Computed values

## Zn$_4$P$_6$N$_{12}$S in I-43m, temperature: 300 K
r2SCAN results
lattice thermal conductivity without isotope scattering: 30 W m⁻¹ K⁻¹
isochoric heat capacity per unit volume: 2.08 MJ/(m³ K)
heat-capacity-weighted mean anharmonic linewidth relative to frequency (%): 0.77
cubic-to-harmonic force ratio in percent at classical thermal displacements: 12